With r2SCAN shifted to the HSE06 gap, we obtain for rhombohedral BaNa2O7P2 [R32] a photon energy hν at the 1 per micron onset of direct absorption of 6.45 eV, a calculated absorption onset energy minus bandgap of 0.66 eV, a photon energy hν at the 10 per micron onset of direct absorption of 7.88 eV, an absorption coefficient at 589 nm from direct transitions of 0.00 per μm and a theoretical maximum power conversion efficiency of a 0.5 μm thick solar cell from direct absorption of 0.0 %. With r2SCAN+rVV10 shifted to the HSE06 gap, we obtain for triclinic C6H6O3 [P-1] a photon energy hν at the 1 per micron onset of direct absorption of 4.07 eV, a calculated absorption onset energy minus bandgap of 0.24 eV, a photon energy hν at the 10 per micron onset of direct absorption of 4.09 eV, an absorption coefficient at 589 nm from direct transitions of 0.00 per μm and a theoretical maximum power conversion efficiency of a 0.5 μm thick solar cell from direct absorption of 0.0 %. Calculations on CsFeMo2O8 [P-3m1] with r2SCAN+U shifted to the HSE06 gap yield a photon energy hν at the 1 per micron onset of direct absorption of 4.06 eV, a calculated absorption onset energy minus bandgap of 0.18 eV, a photon energy hν at the 10 per micron onset of direct absorption of 4.34 eV, an absorption coefficient at 589 nm from direct transitions of 0.00 per μm and a theoretical maximum power conversion efficiency of a 0.5 μm thick solar cell from direct absorption of 0.0 %. Calculations on hexagonal At2Ba7H12 [P-6] with r2SCAN shifted to the HSE06 gap yield a photon energy hν at the 1 per micron onset of direct absorption of 4.14 eV, a calculated absorption onset energy minus bandgap of 0.22 eV, a photon energy hν at the 10 per micron onset of direct absorption of 4.41 eV, an absorption coefficient at 589 nm from direct transitions of 0.00 per μm and a theoretical maximum power conversion efficiency of a 0.5 μm thick solar cell from direct absorption of 0.0 %. With r2SCAN shifted to the HSE06 gap, we obtain for orthorhombic C2KN4Y [Pbcn] a photon energy hν at the 1 per micron onset of direct absorption of 5.20 eV, a calculated absorption onset energy minus bandgap of 0.10 eV, a photon energy hν at the 10 per micron onset of direct absorption of 5.29 eV, an absorption coefficient at 589 nm from direct transitions of 0.00 per μm and a theoretical maximum power conversion efficiency of a 0.5 μm thick solar cell from direct absorption of 0.0 %. With r2SCAN shifted to the HSE06 gap, we obtain for orthorhombic AlMoO7V [Pnma] a photon energy hν at the 1 per micron onset of direct absorption of 4.08 eV, a calculated absorption onset energy minus bandgap of 0.22 eV, a photon energy hν at the 10 per micron onset of direct absorption of 4.42 eV, an absorption coefficient at 589 nm from direct transitions of 0.00 per μm and a theoretical maximum power conversion efficiency of a 0.5 μm thick solar cell from direct absorption of 0.0 %. With r2SCAN shifted to the HSE06 gap, we obtain for monoclinic F7HoPt [P21/c] (remark: 4f levels left out) a photon energy hν at the 1 per micron onset of direct absorption of 4.81 eV, a calculated absorption onset energy minus bandgap of 0.19 eV, a photon energy hν at the 10 per micron onset of direct absorption of 5.12 eV, an absorption coefficient at 589 nm from direct transitions of 0.00 per μm and a theoretical maximum power conversion efficiency of a 0.5 μm thick solar cell from direct absorption of 0.0 %. Calculations on orthorhombic CrO3 (chromium trioxide) [Ama2] with r2SCAN+rVV10 shifted to the HSE06 gap yield a photon energy hν at the 1 per micron onset of direct absorption of 3.49 eV, a calculated absorption onset energy minus bandgap of 0.08 eV, a photon energy hν at the 10 per micron onset of direct absorption of 3.74 eV, an absorption coefficient at 589 nm from direct transitions of 0.00 per μm and a theoretical maximum power conversion efficiency of a 0.5 μm thick solar cell from direct absorption of 1.3 %. Calculations on FeVO4 [P-1] with r2SCAN+U+rVV10 shifted to the HSE06 gap yield a photon energy hν at the 1 per micron onset of direct absorption of 3.54 eV, a calculated absorption onset energy minus bandgap of 0.08 eV, a photon energy hν at the 10 per micron onset of direct absorption of 3.72 eV, an absorption coefficient at 589 nm from direct transitions of 0.00 per μm and a theoretical maximum power conversion efficiency of a 0.5 μm thick solar cell from direct absorption of 1.1 %. With r2SCAN shifted to the HSE06 gap, we obtain for Li2AgBiCl6 [R3] a photon energy hν at the 1 per micron onset of direct absorption of 4.60 eV, a calculated absorption onset energy minus bandgap of 0.38 eV, a photon energy hν at the 10 per micron onset of direct absorption of 4.76 eV, an absorption coefficient at 589 nm from direct transitions of 0.00 per μm and a theoretical maximum power conversion efficiency of a 0.5 μm thick solar cell from direct absorption of 0.0 %. With r2SCAN shifted to the HSE06 gap, we obtain for triclinic AsHO5Sn [P-1] a photon energy hν at the 1 per micron onset of direct absorption of 5.23 eV, a calculated absorption onset energy minus bandgap of 0.71 eV, a photon energy hν at the 10 per micron onset of direct absorption of 5.80 eV, an absorption coefficient at 589 nm from direct transitions of 0.00 per μm and a theoretical maximum power conversion efficiency of a 0.5 μm thick solar cell from direct absorption of 0.0 %. Calculations on triclinic C14H28N4O18S2V2 [P-1] with r2SCAN+rVV10 shifted to the HSE06 gap yield a photon energy hν at the 1 per micron onset of direct absorption of 4.01 eV, a calculated absorption onset energy minus bandgap of 0.01 eV, a photon energy hν at the 10 per micron onset of direct absorption of 6.05 eV, an absorption coefficient at 589 nm from direct transitions of 0.00 per μm and a theoretical maximum power conversion efficiency of a 0.5 μm thick solar cell from direct absorption of 0.0 %. With r2SCAN+rVV10 shifted to the HSE06 gap, we obtain for monoclinic C13H11Cl2N2Sb [P21/m] a photon energy hν at the 1 per micron onset of direct absorption of 2.99 eV, a calculated absorption onset energy minus bandgap of 0.09 eV, a photon energy hν at the 10 per micron onset of direct absorption of 3.12 eV, an absorption coefficient at 589 nm from direct transitions of 0.00 per μm and a theoretical maximum power conversion efficiency of a 0.5 μm thick solar cell from direct absorption of 4.4 %. With r2SCAN shifted to the HSE06 gap, we obtain for monoclinic NpO8S2Tl [C2/m] a photon energy hν at the 1 per micron onset of direct absorption of 5.06 eV, a calculated absorption onset energy minus bandgap of 1.20 eV, a photon energy hν at the 10 per micron onset of direct absorption of 6.07 eV, an absorption coefficient at 589 nm from direct transitions of 0.00 per μm and a theoretical maximum power conversion efficiency of a 0.5 μm thick solar cell from direct absorption of 0.0 %. Calculations on rhombohedral I8Li3MnNa3 [R-3m] with r2SCAN+U+rVV10 shifted to the HSE06 gap yield a photon energy hν at the 1 per micron onset of direct absorption of 4.56 eV, a calculated absorption onset energy minus bandgap of 0.31 eV, a photon energy hν at the 10 per micron onset of direct absorption of 5.20 eV, an absorption coefficient at 589 nm from direct transitions of 0.00 per μm and a theoretical maximum power conversion efficiency of a 0.5 μm thick solar cell from direct absorption of 0.0 %. With r2SCAN shifted to the HSE06 gap, we obtain for Ba2CuO2Cl [R-3m] a photon energy hν at the 1 per micron onset of direct absorption of 3.94 eV, a calculated absorption onset energy minus bandgap of 0.05 eV, a photon energy hν at the 10 per micron onset of direct absorption of 4.31 eV, an absorption coefficient at 589 nm from direct transitions of 0.00 per μm and a theoretical maximum power conversion efficiency of a 0.5 μm thick solar cell from direct absorption of 0.1 %.